Simulation summary

r2SCAN+rVV10 run on LiRaPo3 (Cmcm) finished: magnetic moment = 0.0 μB/atom
HSE06 run on NaTaB2O6 (P2_1) finished: magnetic moment = 0.0 μB/atom